DFT results

Task: estimate the r2SCAN result for PbGeSi2O8 (P3, no. 143).
Answer: conventional cell volume (Z = 1) 217.9 Å³

Task: estimate the LDA result for zinc gallium telluride (ZnGa2Te4) (P-42m, no. 111).
Answer: volume of the conventional unit cell 202.9 Å³ and number of atoms in the cell 7

Q: What does r²SCAN+D3(BJ)-ATM give for Mg2ScWO6 (R3)?
A: The unit cell volume (hexagonal axes, 30 atoms) is 324.0 Å³.

Q: What does PBEsol give for HfZrNi2Al2 (P-62m, no. 189)?
A: The unit cell volume (18 atoms) is 277.9 Å³.

Task: estimate the PET-MAD-S 1.6 (machine-learned potential) result for Cu2HgSnS2Te2 (Fmm2).
Answer: unit cell volume 819.9 Å³ and number of atoms in the cell 32

Task: estimate the PBEsol result for La3Li3Bi3Sb (Cc, no. 9).
Answer: cell volume V 1011 Å³, number of atoms in the cell 40 and volume per atom 25.27 Å³

Q: What does r2SCAN give for Sc4C2SeS (P-6m2, no. 187)?
A: The unit-cell volume is 126.9 Å³, the number of formula units Z is 1 and the volume per atom is 15.86 Å³.

Q: What does PET-OMat-S (machine-learned potential) give for Y3Os2Au (P4/mmm, no. 123)?
A: The unit cell volume (Z = 1) is 126.0 Å³ and the volume per atom is 21.01 Å³.